Calculated properties

Q: What does r²SCAN give for tetragonal Y5Co4Si10 [P4/mbm]?
A: The average volume of yttrium atoms by Bader partitioning is 14.2 Å³, the average volume of cobalt atoms by Bader partitioning is 14.6 Å³ and the average volume of silicon atoms by Bader partitioning is 18.2 Å³.